Simulation summary

Task: estimate the PBE+U result for LiCoRhF6 in #102.
Answer: cell volume V 209.5 Å³, number of formula units Z 2 and volume per atom 11.64 Å³

Task: estimate the PBE result for LiCrSe2 in #141.
Answer: cell volume V (16 atoms) 301.4 Å³

Q: What does PBEsol give for L12 PtCu3?
A: The cell volume V (Z = 1) is 49.29 Å³ and the volume per atom is 12.32 Å³.

Q: What does r2SCAN+rVV10 give for Ag2InGaTe2Se2 in #5?
A: The cell volume V is 460.8 Å³, the number of formula units Z is 2 and the volume per atom is 28.80 Å³.

Q: What does r2SCAN+rVV10 give for In3GaBr4 in #25?
A: The cell volume V is 240.0 Å³ and the number of formula units Z is 1.

Task: estimate the revPBE+D3 result for cubic sodium tungstate.
Answer: cell volume V 766.1 Å³ and number of atoms in the cell 56

Task: estimate the PBEsol result for Ta2TiSiC4 in #156.
Answer: cell volume V 102.0 Å³ and number of atoms in the cell 8

Task: estimate the PET-OMAD-S (machine-learned potential) result for lanthanum scandate (LaScO3) in #187.
Answer: cell volume V (5 atoms) 93.16 Å³ and volume per atom 18.63 Å³

Task: estimate the PBE result for In2Bi in P63/mmc.
Answer: cell volume V (6 atoms) 179.4 Å³

Task: estimate the PET-MAD-S 1.6 (machine-learned potential) result for gamma-ZrH in P42/mmc.
Answer: cell volume V 52.63 Å³ and number of atoms in the cell 4

Q: What does PET-MAD-S 1.6 (machine-learned potential) give for In2Al2NSb3 in #156?
A: The cell volume V is 215.7 Å³ and the number of atoms in the cell is 8.

Q: What does LDA give for In2AlSb3 in #119?
A: The cell volume V is 379.8 Å³ and the number of formula units Z is 2.

Q: What does r2SCANh give for Ag10Ru(PO4)4F in #5?
A: The cell volume V (Z = 2) is 876.8 Å³.

Task: estimate the LDA result for ZrTiC2 in #123.
Answer: cell volume V 44.54 Å³, number of formula units Z 1 and volume per atom 11.14 Å³

Q: What does rev-vdW-DF2 give for hexagonal GST-147?
A: The cell volume V (Z = 1) is 379.5 Å³ and the volume per atom is 31.62 Å³.

Q: What does MACE-MPA-0 (machine-learned potential) give for TaPt3 in #187?
A: The cell volume V is 64.72 Å³ and the number of atoms in the cell is 4.

Task: estimate the rev-vdW-DF2 result for 1T-platinum ditelluride.
Answer: cell volume V (Z = 1) 75.26 Å³ and volume per atom 25.09 Å³

Q: What does OFR2 give for SrGaSi in P-6m2?
A: The cell volume V is 69.87 Å³ and the number of atoms in the cell is 3.

Task: estimate the MACE-MPA-0 (machine-learned potential) result for Pb2SnGeS6 in #38 (remark: doubtful: it relaxed to a cell whose proportions differ from the given one's by over 8%).
Answer: cell volume V (20 atoms) 631.2 Å³

Task: estimate the HSE06 result for Al2V3Mo7O18 in #1.
Answer: cell volume V (Z = 1) 313.2 Å³ and volume per atom 10.44 Å³

Q: What does r²SCAN give for Ca2Ni3O8 in C2/m?
A: The cell volume V (Z = 2) is 287.0 Å³.

Q: What does r²SCAN give for Li2AgTcF8 in #65?
A: The cell volume V (24 atoms) is 290.2 Å³.

Q: What does PBEsol give for Cd3Al2S5Se in #146?
A: The cell volume V (hexagonal axes) is 797.0 Å³, the number of formula units Z is 3 and the volume per atom is 24.15 Å³.

Q: What does r²SCAN give for CuFeSiS4 in #82?
A: The cell volume V is 272.4 Å³ and the number of formula units Z is 2.

Task: estimate the HSE06 result for Mg4GeS6 in #9.
Answer: cell volume V (44 atoms) 976.4 Å³

Task: estimate the PET-MAD-S 1.6 (machine-learned potential) result for Mg2ZnO3 in #139.
Answer: cell volume V (Z = 2) 113.1 Å³

Q: What does PBEsol give for Ge5OSe4 in #139?
A: The cell volume V is 400.8 Å³, the number of atoms in the cell is 20 and the volume per atom is 20.04 Å³.

Q: What does r2SCAN+rVV10 give for ScSn3Bi5 in #129?
A: The cell volume V is 2185 Å³ and the number of formula units Z is 8.

Task: estimate the r²SCAN result for Li11Rh7Pd4Ga22 in #12.
Answer: cell volume V 1214 Å³ and number of atoms in the cell 88

Task: estimate the PBE result for Ni6Ga6Sb in #71.
Answer: cell volume V 364.3 Å³ and number of atoms in the cell 26

Task: estimate the PBE result for CuPdNiGa in #216.
Answer: cell volume V (Z = 4) 209.7 Å³

Task: estimate the PET-OMAD-S (machine-learned potential) result for L12-ordered AgCu3.
Answer: cell volume V 50.78 Å³ and number of atoms in the cell 4